Calculated properties

MoIr4Rh2Ga in P4/mmm / HSE06 / unit-cell volume (8 atoms): 111.6 Å³
CaHg2F6 in P-62m / r2SCAN+rVV10 / cell volume V: 111.1 Å³ / number of formula units Z: 1